Simulation summary

## Ba$_{4}$P$_{2}$O (Cmce, #64)
r2SCAN results
unit cell volume: 893.3 Å³
number of atoms in the cell: 28
volume per atom: 31.90 Å³